When AgCuZrTe3 (C2/m) is calculated with r2SCAN+SOC (remark: The undoped crystal's own electrons and holes change the coefficient by 10 μV/K or more up to 10¹⁸ per cm³ at 300 K, up to 10¹⁹ at 600 K and up to 10²⁰ at 900 K, and the second set's often at heavier doping and lower temperature too. Those values hang on the gap, and on giving electrons and holes the same relaxation time. r2SCAN usually makes a gap too narrow. HSE06 gives these bands a gap of 0.54 eV), the undoped Seebeck coefficient at 300 K in the density-of-states scattering model is 420 μV K⁻¹, the undoped Seebeck coefficient at 600 K in the density-of-states scattering model is 194 μV K⁻¹ and the undoped Seebeck coefficient at 900 K in the density-of-states scattering model is 113 μV K⁻¹.
When Ti2W3 (R-3m) is calculated with r²SCAN, the abs(m_spin) on Ti (SOC) is 0.16 Bohr magnetons and the net spin magnetic moment including spin–orbit interaction is 0.41 μB per formula unit.